r²SCAN+rVV10 predicts that monoclinic Ni4Ge3Si (P21/m) has a magnetic moment of 0.00 μB/formula unit.
rev-vdW-DF2 gives rhombohedral Hf2VS6 (R-3) (remark: another spin order may be lower) a total spin moment of 1.00 μB per formula unit.
r²SCAN+U gives triclinic Ni2Mn3Nb(PO4)6 (P1) a net magnetic moment per formula unit of 4.00 μB.
DFT (r2SCAN) gives rhombohedral Na2RhGeO6 (R3) a total magnetic moment per formula unit of 0.00 μB.
PBE+U predicts that FeSbO4 (F222) has a magnetic moment of 0.00 μB/formula unit.
DFT (r2SCAN) gives Cr2VF6 (P21/c) a total magnetic moment of 11.00 μB per formula unit.
r²SCAN+D4 predicts that monoclinic Sb2C4O5F12 (C2/c) has a magnetic moment per formula unit of 0.00 μB.
DFT (r2SCAN) gives hexagonal NiCo2Sn2 (P-6m2) (remark: not the ground state) a total magnetic moment of 2.75 μB per formula unit.
r²SCAN0 gives A15 triniobium germanide (Pm-3n) a net magnetic moment per formula unit of 0.71 μB.
hybrid DFT (HSE06) gives Mg6Se5S (C2/m) a magnetic moment of 0.00 μB/formula unit.
DFT (r2SCAN) predicts that cubic K6BeSi8 (Pa-3) has a magnetic moment per formula unit of 0.00 μB.
DFT (r2SCAN) gives monoclinic RbGaH3 (P21/c) a magnetic moment of 0.00 μB/formula unit.